Compound, Space group, Method, Result
PbS, P6_3/mmc, PBEsol+U, unit cell volume (4 atoms) 125.6 Å³; volume per atom 31.40 Å³
Ga2InYN4, R3m, PET-MAD-S 1.6 (machine-learned potential), unit cell volume (hexagonal axes) 274.3 Å³; number of formula units Z 3; volume per atom 11.43 Å³
NiCo2Si6, P-3m1, GGA-PBE, unit cell volume (9 atoms) 116.5 Å³
MoTaHfS6, R3, r²SCAN+rVV10, unit cell volume (hexagonal axes) 558.2 Å³; number of formula units Z 3
β-SrCN2, R-3m, r2SCAN meta-GGA, unit cell volume (hexagonal axes) 207.0 Å³; number of formula units Z 3
Al2Cu, P4/mmm, r²SCAN+rVV10, unit cell volume 45.75 Å³; number of atoms in the cell 3; volume per atom 15.25 Å³
AgCaSeCl, R-3m, r²SCAN+rVV10, unit cell volume (hexagonal axes) 581.3 Å³; number of atoms in the cell 24; volume per atom 24.22 Å³
LiAgO, P6_3/mmc, DFT-LDA, unit cell volume 62.95 Å³; number of atoms in the cell 6
Pt3STe5, R3, HSE06+D3(BJ), unit cell volume (hexagonal axes) 596.4 Å³; number of atoms in the cell 27
Ca2MnO5H3, P-1, r²SCAN+U+rVV10, unit cell volume 243.8 Å³; number of atoms in the cell 22
V3C2F, P-4m2, PET-OMat-S (machine-learned potential), unit cell volume 65.83 Å³; number of atoms in the cell 6; volume per atom 10.97 Å³
ordered Hg0.25Zn0.75Se0.5Te0.5, R3m, SCAN+rVV10, "unit cell volume (hexagonal axes, 24 atoms) 636.2 Å³; volume per atom 26.51 Å³"
ZrSe5, Cmcm, HSE06+D3(BJ), unit cell volume (24 atoms) 589.4 Å³
LiCuSb2S4, Pm, r2SCAN meta-GGA, unit cell volume 171.4 Å³; number of atoms in the cell 8
V, Im-3m, optB88-vdW, unit cell volume (2 atoms) 26.70 Å³; volume per atom 13.35 Å³
Cs2CAs2, I4/mmm, WC, unit cell volume 523.1 Å³; number of atoms in the cell 10
BiICl2, Pnma, r²SCAN+D3, unit cell volume (Z = 4) 558.6 Å³
N2O, Pnma, HSE06+D3(BJ), unit cell volume (Z = 4) 203.8 Å³; volume per atom 16.99 Å³
CuPdN2, I-42d, PET-OMat-S (machine-learned potential), unit cell volume 192.0 Å³; number of atoms in the cell 16
CsMo6Se7, R-3, r2SCAN meta-GGA, unit cell volume (hexagonal axes) 2063 Å³; number of formula units Z 6; volume per atom 24.56 Å³
HfGeO4, P-4m2, SevenNet-0 (machine-learned potential), unit cell volume (Z = 1) 65.12 Å³
W7ZrCa23PoO48, P-1, r²SCANh, unit cell volume (Z = 1) 1032 Å³; volume per atom 12.90 Å³
NiCrB2O6, R-3, r²SCAN+U, "unit cell volume (hexagonal axes, 30 atoms) 259.5 Å³"
PbGeSe2, R-3m, r²SCAN+rVV10, "unit cell volume (hexagonal axes, 12 atoms) 303.6 Å³; volume per atom 25.30 Å³"
In2B5Sb7, R3m, r2SCAN meta-GGA, unit cell volume (hexagonal axes) 926.6 Å³; number of atoms in the cell 42
SnFeMn2, F-43m, TM, unit cell volume (Z = 4) 221.5 Å³
InPdAu2, P3m1, r2SCAN meta-GGA, unit cell volume 72.60 Å³; number of atoms in the cell 4
Ca3C16I2, R-3m, r²SCAN+rVV10, unit cell volume (hexagonal axes) 933.0 Å³; number of atoms in the cell 63
ZnFeCaP, P4/nmm, r2SCAN meta-GGA, unit cell volume (Z = 2) 150.7 Å³
Bi2In6SbTe2Se, Cm, GGA-PBEsol, unit cell volume 678.8 Å³; number of atoms in the cell 24; volume per atom 28.28 Å³
Fe2Li4Si3O10, C2/c, r²SCAN+U, unit cell volume (Z = 4) 826.9 Å³; volume per atom 10.88 Å³
Zn6PtRu2, I4/mmm, r2SCAN meta-GGA, unit cell volume (Z = 2) 246.4 Å³; volume per atom 13.69 Å³